Within DFT-r2SCAN, TiMo2Al2 [P4/mbm] is found to have a unit cell volume of 154.6 Å³, a number of atoms in the cell of 10 and a volume per atom of 15.46 Å³.

ZrSi3Ge4 [P3m1] was studied in DFT-PBEsol, where its volume of the unit cell equals 183.7 Å³ and its number of atoms in the cell equals 8.

CrRh5 [Cmmm] was studied in DFT-PBEsol, where its cell volume V (12 atoms) equals 158.2 Å³ and its volume per atom equals 13.18 Å³.

Within r²SCAN+rVV10, NaGaS2 [I-42d] is found to have a volume of the conventional unit cell of 356.3 Å³ and a number of atoms in the cell of 16.

Ba4RhAg3 [R-3m] was studied in vdW-DF-C09, where its volume of the conventional unit cell (hexagonal axes, Z = 3) equals 710.1 Å³.

Within r²SCAN+U, Y3MnO6 [P2/c] is found to have a volume of the conventional unit cell of 262.4 Å³ and a number of atoms in the cell of 20.

PrPt5 [P6/mmm] was studied in DFT-r2SCAN, where its conventional cell volume (6 atoms) equals 111.2 Å³ and its volume per atom equals 18.53 Å³.

Within vdW-DF-cx, D023 HfAl3 [I4/mmm] is found to have a cell volume V of 270.7 Å³, a number of formula units Z of 4 and a volume per atom of 16.92 Å³.

LaCuSe2 [P3m1] was studied in r²SCAN+rVV10, where its unit cell volume equals 100.7 Å³ and its number of formula units Z equals 1.

Within DFT-PBEsol, Na3AuH4O4 [Cm] is found to have a conventional cell volume (Z = 2) of 247.0 Å³.

Ta2Ti2GeSi [P4mm] was studied in DFT-HSE06, where its conventional cell volume (6 atoms) equals 94.55 Å³.

MgZnO2 [P3m1] was studied in DFT-r2SCAN, where its unit cell volume equals 47.22 Å³ and its number of formula units Z equals 1.

Within DFT-r2SCAN, Mo3IrC2 [P-6m2] is found to have a cell volume V (Z = 1) of 71.34 Å³ and a volume per atom of 11.89 Å³.

GaAl4N2P3 [R3m] was studied in PET-OMat-S (machine-learned potential), where its unit cell volume (hexagonal axes, 30 atoms) equals 500.3 Å³.

Li3PaO4 [I4/mmm] was studied in DFT-r2SCAN, where its unit cell volume equals 170.4 Å³ and its number of formula units Z equals 2.

Within DFT-PBEsol, ZnGa4 [P4/nbm] is found to have a unit cell volume of 176.2 Å³ and a number of formula units Z of 2.

Within GFN1-xTB (tight binding), zinc-blende boron nitride is found to have a unit cell volume of 47.12 Å³, a number of formula units Z of 4 and a volume per atom of 5.890 Å³.

Rb3YF6 [Fm-3m] was studied in r²SCAN+rVV10, where its volume of the unit cell (40 atoms) equals 857.2 Å³ and its volume per atom equals 21.43 Å³.

Cs3Ag2Cl2Br3 [I4/mmm] was studied in r²SCAN+D4, where its unit cell volume equals 737.3 Å³, its number of atoms in the cell equals 20 and its volume per atom equals 36.86 Å³.

KInSb [C2/m] was studied in DFT-r2SCAN, where its volume of the unit cell (12 atoms) equals 437.8 Å³.

Within rev-vdW-DF2, Sr2HI2 [P-4m2] is found to have a volume of the unit cell of 151.9 Å³ and a number of atoms in the cell of 5.

ZrHf2CN2 [Imm2] was studied in r²SCAN+rVV10, where its unit cell volume equals 143.9 Å³ and its number of atoms in the cell equals 12.

Pd2BeZn [P4/mmm] was studied in DFT-r2SCAN, where its cell volume V equals 50.24 Å³ and its number of atoms in the cell equals 4.

Within DFT-PBEsol, PtTe [P6_3/mmc] is found to have a unit cell volume of 85.20 Å³, a number of atoms in the cell of 4 and a volume per atom of 21.30 Å³.

Within r²SCAN+rVV10, MgHgGeTe4 [I-4] is found to have a volume of the unit cell (14 atoms) of 457.5 Å³.

Within r²SCAN+D3, rutile FeF2 [P42/mnm] (remark: D3 may have made this false) is found to have a unit cell volume (Z = 2) of 71.40 Å³ and a volume per atom of 11.90 Å³.

CoRuP2 [P2_1/m] was studied in DFT-r2SCAN, where its cell volume V equals 100.3 Å³ and its number of formula units Z equals 2.

Within r²SCAN+U, Li2Mn3GaO8 [C2/m] is found to have a volume of the unit cell of 279.7 Å³ and a number of formula units Z of 2.

SrCuN [P-6m2] was studied in DFT-r2SCAN, where its conventional cell volume (Z = 1) equals 45.39 Å³.

Ti2SnP [P6_3/mmc] was studied in AM05, where its volume of the conventional unit cell (Z = 2) equals 139.7 Å³ and its volume per atom equals 17.46 Å³.

Within PET-MAD-S 1.6 (machine-learned potential), Zr2TiC3 [Immm] is found to have a volume of the unit cell (Z = 2) of 146.8 Å³.

Within r²SCAN+U, Mn4O(PO4)2 [P2_1/c] is found to have a unit cell volume (60 atoms) of 712.8 Å³ and a volume per atom of 11.88 Å³.